cobalt digermanide (CoGe2) (Fm-3m, no. 225) by PBEsol => ΔH_f -0.21 eV atom⁻¹
Li2AgOsCl8 (P-1) by r2SCAN+rVV10 => EFG V_zz (Li) -0.064 ×10²¹ V/m², electric field gradient asymmetry η at the lithium nucleus 0.95, absolute value of the nuclear quadrupole coupling constant of lithium 0.062 MHz, highest zero-field quadrupole resonance frequency of the Li nuclei 0.035 MHz, electric field gradient asymmetry η at the silver nucleus 0.50
(121)-oriented Rb2ZnO2 surface (Ibam, no. 72) by r2SCAN+rVV10 => specific surface energy 0.52 J/m2
a-Si23.6Ta7.6Mg6.9O39.6N22.3 by r2SCAN (remark: a learned potential made the glass) => formation energy -2.161 eV atom⁻¹
PtSiS3 (C2/m, no. 12), wavelength: 355, thickness: 2000, diameter: 50, bias: 3, gap: HSE06, bands: semilocal, electron mobility: 300 by AMSET (on r2SCAN's bands) (remark: with an input set by hand) => photodiode hole mobility μ_h 34.5 cm²/(V s)
Pb2CdZnSe4 (Pm, no. 6) by PET-OMat-S (machine-learned potential) => ΔH_f -0.52 eV atom⁻¹
rhombohedral sodium hexafluoroarsenate(V) (R-3, no. 148), valence-band holes by HSE06+SOC (remark: The holes are so heavy that they may hop rather than move in bands, which the calculation assumes) => peak relaxation-time-normalized power factor at room temperature 3.5 ×10¹⁰ W/(m K² s), peak relaxation-time-normalized power factor at 600 K 3.6 ×10¹⁰ W/(m K² s), peak relaxation-time-normalized power factor at 900 K 3.3 ×10¹⁰ W/(m K² s)
ScInSe3 (P2_1/m, no. 11) by r2SCAN+D3(BJ)+SOC => ΔH_f -1.31 eV atom⁻¹
TiMoN (Imma, no. 74) by PBEsol => room-temperature resistivity 41.8 micro-ohm cm
BeCdSi2As4 (I-4), electrons by HSE06+SOC => peak relaxation-time-normalized power factor at room temperature 16 ×10¹⁰ W/(m K² s), peak relaxation-time-normalized power factor at 600 K 54 ×10¹⁰ W/(m K² s), peak relaxation-time-normalized power factor at 900 K 99 ×10¹⁰ W/(m K² s)
Ba2Zn4AlSi3 (P-4m2) by r2SCAN => rigidity modulus 39.0 GPa, E 97.2 GPa, Poisson's ratio 0.25, theoretical density 5.17 g/cc, inverse volume compressibility 63.8 GPa, universal anisotropy index A^U 0.12
InPTe4 (P-42c, no. 112) by r2SCAN+rVV10 => m_e* in the ab plane 0.58 m₀, effective mass of electrons along the crystallographic c axis 0.42 m₀
rubidium tetraiodozincate (Rb2ZnI4) (P2_1/m, no. 11), valence-band holes by r2SCAN+SOC => absolute Seebeck coefficient S(T = 600 K) at doping level N = 1e+18 cm⁻³ 644 uV/K, absolute Seebeck coefficient S(T = 600 K) at doping level N = 1e+19 cm⁻³ 446 uV/K, absolute Seebeck coefficient S(T = 600 K) at doping level N = 1e+20 cm⁻³ 255 uV/K, absolute Seebeck coefficient S(T = 600 K) at doping level N = 1e+21 cm⁻³ 97 uV/K
chromium orthoborate (CrBO3) (R-3c, no. 167), (01-12)-oriented surface, terminated by a half-occupied layer of BO, with O beneath by r2SCAN+U => outward displacement of the outermost B atoms relative to the slab centre -0.56 Å, outward displacement of the outermost O atoms relative to the slab centre -0.18 Å
SnGe (P-4m2, no. 115), substitutional Sb on the Sn site (site 1 of 2), 1 out of 16 by PBEsol => density of states within about 0.4 eV of the Fermi energy 0.168 states/eV per atom
Fe4Ni7Pt (P-1) by r2SCAN => magnitude of m_s(Fe) with SOC 3.07 μ_B, magnitude of m_s(Ni) with SOC 0.79 μ_B, magnitude of m_s(Pt) with SOC 0.37 μ_B, total spin moment M_spin with spin–orbit coupling (SOC) 17.27 μB per formula unit
MgAl2O4(100) grown on BaSnO3(100) by r2SCAN+rVV10 => shortest interatomic distance across the interface 1.90 Å
NbVPd4 (C2/m, no. 12) by r2SCAN => ρλ product along the least favorable axis 27.4 ×10⁻¹⁶ Ω m²
(001)-oriented β-K2SO4-type rubidium zinc bromide surface, Rb-terminated, with 2 Br beneath, from the bulk band edges by HSE06 => valence band maximum below the vacuum level 6.66 eV
HfTaFe2 (P4/mmm, no. 123) by r2SCAN => ε″ (interband, 0.5 eV) 55, ε″ (interband, 0.75 eV) 26, ε″ (interband, 1 eV) 26, ε″ (interband, 1.25 eV) 26, ε″ (interband, 1.5 eV) 23, ε″ (interband, 2 eV) 24
Sr2TiO4(001) grown on GeSb2Te4(0001) by r2SCAN+rVV10 => interfacial work of separation 0.337 J/m2, shortest interatomic distance across the interface 3.44 Å, interfacial dipole -0.527 eV
HfZrCuZn (P4mm), on the lattice of HfZrPdZn by r2SCAN => calculated energy gap 0.00 eV
Ta6W5Ge (Immm, no. 71) by r2SCAN => atomic volume 16.8 Å3/atom
K5CaTaP4 (Cc) by r2SCAN+rVV10 shifted to the HSE06 gap => zero-frequency electronic refractive index 2.37, high-frequency relative permittivity 5.63, optical constant n at 589 nm 2.78, long-wavelength birefringence 0.064, Δn at 589 nm 0.110, photon energy at which the direct absorption coefficient reaches 1 μm⁻¹ 2.22 eV